DFT results

crystal & symmetry & method & result \\
\hline
Cl5 Gd2 & No. 11 & r2SCAN+rVV10 & average volume of gadolinium atoms by Bader partitioning 17.6 Å³; average volume of chlorine atoms by Bader partitioning 27.3 Å³ \\
Ni1 Pd1 Rh4 & No. 123 & DFT (r2SCAN) & average volume of nickel atoms by Bader partitioning 10.7 Å³; average volume of rhodium atoms by Bader partitioning 14.0 Å³; average volume of palladium atoms by Bader partitioning 14.3 Å³ \\
Ba2 Cr2 O13 Ti4 & No. 12 & r2SCAN+U & average volume of barium atoms by Bader partitioning 23.3 Å³; average volume of chromium atoms by Bader partitioning 7.5 Å³; average volume of titanium atoms by Bader partitioning 7.0 Å³; average volume of oxygen atoms by Bader partitioning 13.3 Å³ \\
In1 Si1 Te3 & No. 12 & r2SCAN+rVV10 & average volume of indium atoms by Bader partitioning 20.0 Å³; average volume of silicon atoms by Bader partitioning 15.9 Å³; average volume of tellurium atoms by Bader partitioning 40.8 Å³ \\
Ag3 Br2 Cl6 Nb1 & No. 12 & r2SCAN+rVV10 & average volume of silver atoms by Bader partitioning 20.4 Å³; average volume of niobium atoms by Bader partitioning 11.0 Å³; average volume of bromine atoms by Bader partitioning 34.0 Å³; average volume of chlorine atoms by Bader partitioning 26.8 Å³ \\
In1 Mg2 Rh5 Si2 & No. 127 & DFT (r2SCAN) & average volume of magnesium atoms by Bader partitioning 5.8 Å³; average volume of rhodium atoms by Bader partitioning 20.9 Å³; average volume of indium atoms by Bader partitioning 16.0 Å³; average volume of silicon atoms by Bader partitioning 10.3 Å³ \\
C7H4Ag2O6S & C2/c & r2SCAN+rVV10 & average volume of silver atoms by Bader partitioning 18.8 Å³; average volume of hydrogen atoms by Bader partitioning 4.3 Å³; average volume of carbon atoms by Bader partitioning 9.2 Å³; average volume of oxygen atoms by Bader partitioning 14.2 Å³; average volume of sulfur atoms by Bader partitioning 5.1 Å³ \\
As1 Ca1 Cs1 O4 & No. 11 & DFT (r2SCAN) & average volume of cesium atoms by Bader partitioning 36.4 Å³; average volume of calcium atoms by Bader partitioning 12.5 Å³; average volume of arsenic atoms by Bader partitioning 7.7 Å³; average volume of oxygen atoms by Bader partitioning 17.7 Å³ \\
Al8 Fe1 Rh2 & No. 71 & DFT (r2SCAN) & average volume of iron atoms by Bader partitioning 19.9 Å³; average volume of rhodium atoms by Bader partitioning 33.1 Å³; average volume of aluminum atoms by Bader partitioning 9.3 Å³ \\
Sc2PtCuGa4 & Amm2 & DFT (r2SCAN) & average volume of scandium atoms by Bader partitioning 11.5 Å³; average volume of platinum atoms by Bader partitioning 23.9 Å³; average volume of copper atoms by Bader partitioning 16.3 Å³; average volume of gallium atoms by Bader partitioning 16.9 Å³ \\
KB5O6(OH)4·2H2O & No. 41 & r2SCAN+rVV10 & average volume of potassium atoms by Bader partitioning 20.0 Å³; average volume of hydrogen atoms by Bader partitioning 1.7 Å³; average volume of boron atoms by Bader partitioning 1.5 Å³; average volume of oxygen atoms by Bader partitioning 18.0 Å³ \\
Ba4 N1 Zn4 & No. 139 & DFT (r2SCAN) & average volume of barium atoms by Bader partitioning 30.2 Å³; average volume of zinc atoms by Bader partitioning 33.8 Å³; average volume of nitrogen atoms by Bader partitioning 15.8 Å³ \\
Ca2MnN3 & Cmce & DFT (r2SCAN) & average volume of calcium atoms by Bader partitioning 12.4 Å³; average volume of manganese atoms by Bader partitioning 8.1 Å³; average volume of nitrogen atoms by Bader partitioning 16.0 Å³ \\
Ca3 O12 Pb1 Ti4 & No. 6 & DFT (r2SCAN) & average volume of calcium atoms by Bader partitioning 11.5 Å³; average volume of lead atoms by Bader partitioning 17.9 Å³; average volume of titanium atoms by Bader partitioning 6.8 Å³; average volume of oxygen atoms by Bader partitioning 12.5 Å³ \\
As4 La2 Rh3 V1 & No. 115 & DFT (r2SCAN) & average volume of lanthanum atoms by Bader partitioning 21.2 Å³; average volume of vanadium atoms by Bader partitioning 12.8 Å³; average volume of rhodium atoms by Bader partitioning 19.0 Å³; average volume of arsenic atoms by Bader partitioning 19.4 Å³ \\
Al1 Ga1 Rh2 & No. 123 & DFT (r2SCAN) & average volume of rhodium atoms by Bader partitioning 18.8 Å³; average volume of gallium atoms by Bader partitioning 10.8 Å³; average volume of aluminum atoms by Bader partitioning 5.0 Å³ \\